Simulation summary

According to PET-OMat-S (machine-learned potential), NaMgGe in P4/nmm has a unit cell volume (6 atoms) of 144.3 Å³ and a volume per atom of 24.05 Å³.